DFT results

IrPTe (Pbca) was studied in r2SCAN + SOC (remark: The undoped crystal's own electrons and holes change the coefficient by 10 μV/K or more up to 10¹⁸ per cm³ at 900 K, and the second set's often at heavier doping and lower temperature too. Those values hang on the gap, and on giving electrons and holes the same relaxation time. r2SCAN usually makes a gap too narrow. HSE06 gives these bands a gap of 1.54 eV), where its 600 K intrinsic carrier concentration equals 3.6e+15 cm⁻³ and its 900 K intrinsic carrier concentration equals 2.4e+17 cm⁻³.